amorphous Si₀.₃₆₃₆N₀.₁₈₁₈O₀.₄₅₄₅, Bi incorporated on the Si site, arithmetic mean over sites | HSE06 hybrid DFT (remark: this method missed its lab check in oxides; a learned potential made the glass; HSE06 spreads holes too much in silica; only 2 of 6 sites gave a value) | vertical level above valence band (charge 0 to +1) 0.19 eV | vertical level below conduction band (charge 0 to +1) 5.63 eV | vertical level above valence band (charge -1 to 0) 0.48 eV | vertical level below conduction band (charge -1 to 0) 4.86 eV